* CsRbK2Ca4As4 [I4mm, tetragonal]: hybrid DFT (HSE06) unit-cell volume 841.3 Å³, number of formula units Z 2
* Ca4TeSBr2 [P2/m]: r2SCAN+D3(BJ)-ATM+SOC unit-cell volume (8 atoms) 213.8 Å³